Task: estimate the r²SCAN result for Mo₂BP (space group Amm2, no. 38).
Answer: unit-cell volume 197.3 Å³ and number of formula units Z 4

Q: What does r2SCAN+SOC give for Ba2Mn2FeCoP4 (space group C222)?
A: The volume of the unit cell (Z = 2) is 359.6 Å³.

Task: estimate the optB88-vdW result for Pb2SSe (space group R-3m).
Answer: volume of the unit cell (hexagonal axes) 344.0 Å³ and number of atoms in the cell 12

Q: What does LDA give for RhLiS₂ (space group R3̄m, no. 166)?
A: The volume of the unit cell (hexagonal axes, 12 atoms) is 180.8 Å³.

Q: What does GGA-PBEsol give for Hf₃WScY₂N₈ (space group C2/m, no. 12)?
A: The unit cell volume (30 atoms) is 374.5 Å³.

Task: estimate the MACE-MPA-0 (machine-learned potential) result for WMoGeSi3 (space group Amm2).
Answer: unit-cell volume 167.3 Å³ and number of formula units Z 2

Q: What does r2SCAN+rVV10 give for C₁₆H₁₇ClN₂O₄ (space group P1̄, no. 2)?
A: The unit cell volume (Z = 2) is 748.8 Å³ and the volume per atom is 9.360 Å³.

Task: estimate the GGA-PBEsol result for Ge3Si (space group P-4m2).
Answer: volume of the unit cell 87.93 Å³ and number of formula units Z 1

Task: estimate the PET-OMat-S (machine-learned potential) result for BiIn₂LaTeS₃ (space group Pm, no. 6).
Answer: cell volume (Z = 1) 246.0 Å³ and volume per atom 30.75 Å³

Q: What does LDA+U give for Ti₂BiLiO₆ (space group P4mm, no. 99) (remark: doubtful: it relaxed to a cell whose proportions differ from the given one's by over 8%)?
A: The volume of the unit cell (10 atoms) is 118.5 Å³ and the volume per atom is 11.85 Å³.

Task: estimate the r²SCAN result for Co₅Nb₄Sb₅ (space group I4̄, no. 82).
Answer: conventional cell volume 509.0 Å³ and number of atoms in the cell 28

Q: What does r2SCAN+D3(BJ) give for BiBaO₂Cl (space group Cmcm, no. 63)?
A: The unit-cell volume (Z = 4) is 432.6 Å³ and the volume per atom is 21.63 Å³.

Task: estimate the r2SCAN+rVV10 result for CdCaSi₂As₄ (space group I4̄, no. 82).
Answer: unit-cell volume (16 atoms) 386.2 Å³

Q: What does GGA-PBEsol give for BiAg₂KCl₆ (space group R3̄, no. 148)?
A: The unit cell volume (hexagonal axes) is 900.6 Å³, the number of formula units Z is 3 and the volume per atom is 30.02 Å³.

Task: estimate the r²SCAN result for BiSc₂LiO₆ (space group R3, no. 146).
Answer: cell volume (hexagonal axes, Z = 3) 363.5 Å³ and volume per atom 12.12 Å³

Q: What does HSE give for Ir₇Ni₂CoFe₂ (space group Cmm2, no. 35) (remark: doubtful)?
A: The cell volume (48 atoms) is 643.8 Å³.

Q: What does r²SCAN give for Ho₂DyRb₃O₆ (space group C2/m, no. 12)?
A: The volume of the unit cell is 405.1 Å³ and the number of formula units Z is 2.

Task: estimate the GFN1-xTB (tight binding) result for TiO₂ (space group P3₁21, no. 152).
Answer: unit cell volume (Z = 3) 153.2 Å³ and volume per atom 17.02 Å³

Q: What does GGA-PBE give for La2MnGaO6 (space group I4/m)?
A: The unit cell volume (20 atoms) is 243.2 Å³ and the volume per atom is 12.16 Å³.

Task: estimate the MACE-MPA-0 (machine-learned potential) result for Mg6MnO8 (space group Fm-3m).
Answer: cell volume (60 atoms) 615.5 Å³ and volume per atom 10.26 Å³

Q: What does GGA-PBEsol give for AuCuGe₂ (space group Pmn2₁, no. 31)?
A: The conventional cell volume (Z = 2) is 138.7 Å³.

Q: What does rVV10 give for NaInTe₂O₆ (space group Pbca, no. 61)?
A: The unit cell volume is 1242 Å³ and the number of atoms in the cell is 80.

Q: What does GGA-PBEsol give for Ga₂PN (space group C2/m, no. 12) (remark: doubtful: it relaxed to a cell whose proportions differ from the given one's by over 8%)?
A: The unit cell volume (16 atoms) is 247.9 Å³.

Q: What does revTPSS give for Tm₂S₃ (space group Ia3̄, no. 206)?
A: The cell volume is 1953 Å³ and the number of atoms in the cell is 80.

Task: estimate the RPBE result for Ga₁₃Ge₂ (space group R3̄m, no. 166).
Answer: unit cell volume (hexagonal axes, Z = 3) 1160 Å³

Q: What does r2SCAN+rVV10 give for realgar (As4S4) (space group P21/c)?
A: The cell volume V (32 atoms) is 790.1 Å³.

Q: What does SevenNet-l3i5 (machine-learned potential) give for costibite CoSbS (space group Pmn2₁, no. 31)?
A: The cell volume V is 103.3 Å³ and the number of formula units Z is 2.

Task: estimate the rVV10 result for SeTe₂ (space group P1, no. 1).
Answer: unit cell volume 194.1 Å³ and number of atoms in the cell 6

Q: What does vdW-DF3-opt2 give for GaCl₃ (space group C2/m, no. 12)?
A: The cell volume (16 atoms) is 453.0 Å³.

Task: estimate the rVV10 result for InAuTe₂ (space group Pccm, no. 49).
Answer: unit cell volume 269.2 Å³ and number of atoms in the cell 8

Task: estimate the GGA-PBE result for NbTaS₅ (space group Pm, no. 6).
Answer: unit cell volume (Z = 1) 173.1 Å³ and volume per atom 24.73 Å³

Task: estimate the r²SCAN result for monoclinic NaOH (space group P21/m).
Answer: unit cell volume 61.39 Å³ and number of atoms in the cell 6